Fr2TeSe8 (#2) / r²SCAN+rVV10 / Vzz(Fr) -5.76 ×10²¹ V/m² / EFG asymmetry parameter η at the Fr site 0.41 / Vzz(Te) -105 ×10²¹ V/m² / EFG asymmetry parameter η at the Te site 0.08